Calculated properties

[r2SCAN+rVV10 shifted to the HSE06 gap] monoclinic Cd2SbP2I (space group C2/c): theoretical absorption onset relative to the band gap = 0.36 eV, direct absorption onset at α = 10 μm⁻¹ = 2.50 eV, optical absorption coefficient for vertical transitions at a wavelength of 589 nm = 0.00 per μm, ideal solar cell efficiency for a 0.5 μm thick absorber with direct absorption only = 12.8 %
[r2SCAN+rVV10 shifted to the HSE06 gap] BaSrTeSe (space group R3m): theoretical absorption onset relative to the band gap = 0.55 eV, direct absorption onset at α = 10 μm⁻¹ = 3.17 eV, optical absorption coefficient for vertical transitions at a wavelength of 589 nm = 0.00 per μm, ideal solar cell efficiency for a 0.5 μm thick absorber with direct absorption only = 3.9 %
[r2SCAN+rVV10 shifted to the HSE06 gap] triclinic C16H24N6O10 (space group P-1): theoretical absorption onset relative to the band gap = 0.03 eV, direct absorption onset at α = 10 μm⁻¹ = 2.35 eV, optical absorption coefficient for vertical transitions at a wavelength of 589 nm = 0.00 per μm, ideal solar cell efficiency for a 0.5 μm thick absorber with direct absorption only = 15.1 %
[r2SCAN+rVV10 shifted to the HSE06 gap] Cs2Ce2NpS6 (space group C2/m): theoretical absorption onset relative to the band gap = 0.03 eV, direct absorption onset at α = 10 μm⁻¹ = 2.40 eV, optical absorption coefficient for vertical transitions at a wavelength of 589 nm = 0.00 per μm, ideal solar cell efficiency for a 0.5 μm thick absorber with direct absorption only = 9.8 %
[r2SCAN shifted to the HSE06 gap with spin–orbit coupling] tetragonal SrBiS2F (space group P4/nmm): theoretical absorption onset relative to the band gap = 0.00 eV, direct absorption onset at α = 10 μm⁻¹ = 1.15 eV, optical absorption coefficient for vertical transitions at a wavelength of 589 nm = 45 per μm, ideal solar cell efficiency for a 0.5 μm thick absorber with direct absorption only = 24.0 %
[r2SCAN+rVV10 shifted to the HSE06 gap] monoclinic HgGaAlSe2S2 (space group C2): theoretical absorption onset relative to the band gap = 0.10 eV, direct absorption onset at α = 10 μm⁻¹ = 3.29 eV, optical absorption coefficient for vertical transitions at a wavelength of 589 nm = 0.00 per μm, ideal solar cell efficiency for a 0.5 μm thick absorber with direct absorption only = 12.9 %
[r2SCAN+rVV10 shifted to the HSE06 gap] tetragonal CsK2TaTe4 (space group I-42m): theoretical absorption onset relative to the band gap = 0.05 eV, direct absorption onset at α = 10 μm⁻¹ = 2.43 eV, optical absorption coefficient for vertical transitions at a wavelength of 589 nm = 3.0 per μm, ideal solar cell efficiency for a 0.5 μm thick absorber with direct absorption only = 23.4 %
[r2SCAN+U shifted to the HSE06 gap] tetragonal Sr3CrSbO7 (space group I4mm): theoretical absorption onset relative to the band gap = 1.91 eV, direct absorption onset at α = 10 μm⁻¹ = 4.79 eV, optical absorption coefficient for vertical transitions at a wavelength of 589 nm = 0.00 per μm, ideal solar cell efficiency for a 0.5 μm thick absorber with direct absorption only = 3.9 %
[r2SCAN shifted to the HSE06 gap with spin–orbit coupling] monoclinic Bi2CdS4 (space group C2/m): theoretical absorption onset relative to the band gap = 0.21 eV, direct absorption onset at α = 10 μm⁻¹ = 2.09 eV, optical absorption coefficient for vertical transitions at a wavelength of 589 nm = 11 per μm, ideal solar cell efficiency for a 0.5 μm thick absorber with direct absorption only = 24.1 %
[r2SCAN+rVV10 shifted to the HSE06 gap] orthorhombic KCeAgS3 (space group Cmcm): theoretical absorption onset relative to the band gap = 0.19 eV, direct absorption onset at α = 10 μm⁻¹ = 2.30 eV, optical absorption coefficient for vertical transitions at a wavelength of 589 nm = 0.39 per μm, ideal solar cell efficiency for a 0.5 μm thick absorber with direct absorption only = 17.9 %
[r2SCAN+rVV10 shifted to the HSE06 gap] monoclinic Tl3Bi2PuS6 (space group C2/m): theoretical absorption onset relative to the band gap = 0.62 eV, direct absorption onset at α = 10 μm⁻¹ = 2.95 eV, optical absorption coefficient for vertical transitions at a wavelength of 589 nm = 0.34 per μm, ideal solar cell efficiency for a 0.5 μm thick absorber with direct absorption only = 12.4 %
[r2SCAN+rVV10 shifted to the HSE06 gap] AgIrI4 (space group C2/m): theoretical absorption onset relative to the band gap = 0.71 eV, direct absorption onset at α = 10 μm⁻¹ = 2.24 eV, optical absorption coefficient for vertical transitions at a wavelength of 589 nm = 6.0 per μm, ideal solar cell efficiency for a 0.5 μm thick absorber with direct absorption only = 13.8 %